* Sc-V-Ni compound ScVNi$_{6}$ (space group P6$_{3}$/mmc): r2SCAN total magnetic moment per atom 0.0 μB per atom